{"compound": "Ag2ScSbSe4", "space_group": "Cmme", "method": "PET-MAD-S 1.6 (machine-learned potential)", "conventional cell volume [Å³]": 736.9, "number of formula units Z": 4}
{"compound": "triclinic ZnAg2SiSeS3", "space_group": "P1", "method": "HSE06", "unit-cell volume [Å³]": 174.5, "number of formula units Z": 1}